Simulation summary

r2SCAN with HSE06 band edges run on Ag2GaBSe4 [I-4], Ga_Ag center, site 2a at 0 0 0, in the growth that favours it most (remark: further charges may be stable) finished: formation energy at the VBM for charge state +2 = 0.48 eV, formation energy at the VBM for charge state +1 = 1.52 eV, formation energy at the VBM for charge state 0 = 2.66 eV
r2SCAN+rVV10 with HSE06 band edges run on Mg2TeSe [Cm], Te on Se's site, site 2a at 0.93 0 0.29, in the growth that favours it most finished: formation energy at the VBM for charge state +1 = -0.10 eV, formation energy at the VBM for charge state 0 = -0.09 eV, formation energy at the VBM for charge state -1 = 3.44 eV, formation energy at the VBM for charge state -2 = 6.86 eV
r2SCAN with HSE06 band edges run on magnesium tantalate [Pbcn], F_O center, site 8d at 0.08 0.12 0.59, in the growth that favours it most finished: formation energy at the VBM for charge state +1 = -3.70 eV, formation energy at the VBM for charge state 0 = 0.65 eV, formation energy at the VBM for charge state -1 = 5.78 eV
r2SCAN with HSE06 band edges run on barium hexafluorogermanate [R-3m], O_F center, in the growth that favours it most finished: formation energy at the VBM for charge state +2 = -0.25 eV, formation energy at the VBM for charge state +1 = 0.44 eV, formation energy at the VBM for charge state 0 = 1.83 eV, formation energy at the VBM for charge state -1 = 6.13 eV
r2SCAN with HSE06 band edges run on ordered ZnGe0.5Si0.5P2 [I-4], Ge_Si center, in the growth that favours it most finished: formation energy at the VBM for charge state 0 = 0.03 eV
r2SCAN with HSE06 band edges run on sodium silicide [C2/c], B_Si center, site 8f at 0.1 0.46 0.86, in the growth that favours it most finished: formation energy at the VBM for charge state -1 = 2.68 eV
r2SCAN with HSE06 band edges run on LiSi2N3 [Cmc21], v_N center, site 4a at 0 0.23 0.57, in the growth that favours it most (remark: further charges may be stable) finished: formation energy at the VBM for charge state -3 = 18.57 eV
r2SCAN with HSE06 band edges run on Sr2VN3 [C2/c], Mo_V center, in the growth that favours it most (remark: further charges may be stable) finished: formation energy at the VBM for charge state +1 = -1.91 eV
r2SCAN with HSE06 band edges run on LaYZn2As2O2 [P4mm], F_O center, in the growth that favours it most (remark: further charges may be stable) finished: formation energy at the VBM for charge state 0 = 1.07 eV
r2SCAN with HSE06 band edges run on Bi2O2(SeO4) [Ccce], Li_i center, in equilibrium with the phases into which the crystal would decompose (remark: further charges may be stable) finished: formation energy at the VBM for charge state +1 = -0.13 eV
r2SCAN with HSE06 band edges run on Sr-hardystonite (strontium zinc silicate), Li_Zn center, in the growth that favours it most (remark: further charges may be stable) finished: formation energy at the VBM for charge state 0 = 1.54 eV, formation energy at the VBM for charge state -1 = 2.97 eV
r2SCAN+rVV10 with HSE06 band edges run on ordered Ga0.75Al0.25Sb [P-43m], Si_Ga center, in the growth that favours it most finished: formation energy at the VBM for charge state +1 = 0.28 eV, formation energy at the VBM for charge state 0 = 1.33 eV, formation energy at the VBM for charge state -1 = 2.81 eV
r2SCAN with HSE06 band edges run on Sc6WO12 [R-3], F_O center, site 18f at 0.02 0.22 0.39, in the growth that favours it most (remark: further charges may be stable) finished: formation energy at the VBM for charge state +1 = -3.09 eV
r2SCAN+rVV10 with HSE06 band edges run on AgCd2InSe4 [I-42m], Sm on Cd's site, in the growth that favours it most finished: formation energy at the VBM for charge state +1 = 0.49 eV, formation energy at the VBM for charge state 0 = 1.67 eV
r2SCAN with HSE06 band edges run on Sc2S3 [Fddd], Al on Sc's site, site 16g at 0.12 0.12 0.04, in the growth that favours it most finished: formation energy at the VBM for charge state +2 = 0.56 eV, formation energy at the VBM for charge state 0 = 0.41 eV
r2SCAN with HSE06 band edges run on ordered Sr2.5Ca0.5AlO4F [Fmm2], v_Al center, in the growth that favours it most finished: formation energy at the VBM for charge state -3 = 9.96 eV